PET-OMat-S (machine-learned potential) run on V2RhNi (space group P4/mmm) finished: unit cell volume (Z = 1) = 51.51 Å³, volume per atom = 12.88 Å³
vdW-DF-cx run on PtNi2GeSi2 (space group Pm, #6) finished: unit cell volume (12 atoms) = 158.2 Å³
r2SCAN+rVV10 run on MgZr2SnO6 (space group R3, #146) finished: unit cell volume (hexagonal axes) = 381.9 Å³, number of atoms in the cell = 30
CHGNet 0.3.0 (machine-learned potential) run on NiAs-type PtSn (space group P63/mmc) (remark: doubtful: it relaxed to a cell whose proportions differ from the given one's by over 8%) finished: unit cell volume = 82.69 Å³, number of formula units Z = 2
PBE run on Ca4BiSbO (space group Cmcm, #63) finished: unit cell volume = 741.5 Å³, number of formula units Z = 4
r2SCAN run on TiMn4Al (space group F-43m, #216) finished: unit cell volume (Z = 4) = 319.7 Å³, volume per atom = 13.32 Å³
MEAM (force field) run on Mn5Co (space group P-62m, #189) finished: unit cell volume = 72.41 Å³, number of atoms in the cell = 6
SevenNet-0 (machine-learned potential) run on Sc4Ru2NiGa (space group R-3m, #166) finished: unit cell volume (hexagonal axes) = 404.0 Å³, number of atoms in the cell = 24, volume per atom = 16.83 Å³